Computed values

Compound	Symmetry	Functional	Resistivity–mean free path product along the worst axis [×10⁻¹⁶ Ω m²]
W5As4	I4/m	r2SCAN meta-GGA	39.9